{"formula": "ordered Cs0.5Rb0.5Cu2F6", "sg": "Pmn2_1, No. 31", "case": "(110) surface", "xc": "r2SCAN+rVV10", "surface energy σ [J/m^2]": 0.63}
{"formula": "n = 3 Ruddlesden-Popper Ca4Ti3O10", "case": "(100) surface", "xc": "r2SCAN+rVV10", "surface energy σ [J/m^2]": 1.25}
{"formula": "ordered Sn0.25Ge0.75", "sg": "P-4m2, No. 115", "case": "(112) surface", "xc": "r2SCAN", "surface energy σ [J/m^2]": 0.94}
{"formula": "HfTi4InGaC3", "sg": "R3m, No. 160", "case": "(0001) surface", "xc": "r2SCAN", "surface energy σ [J/m^2]": 1.82}
{"formula": "SrCa3Sn2", "sg": "Pmc21", "case": "(010) surface, ending in Sr over Sn", "xc": "r2SCAN", "surface energy σ [J/m^2]": 0.68}
{"formula": "ordered Zr0.5Ti1.5Sb", "sg": "I4mm, No. 107", "case": "(116) surface", "xc": "r2SCAN", "surface energy σ [J/m^2]": 1.45}
{"formula": "α-sodium monouranate", "case": "(100) surface, slab thickness = 8.5 Å", "xc": "HSE06", "surface energy σ [J/m^2]": 0.53}
{"formula": "TlGe3SbTe5", "sg": "Cm, No. 8", "case": "(001) surface", "xc": "r2SCAN+rVV10", "surface energy σ [J/m^2]": 0.29}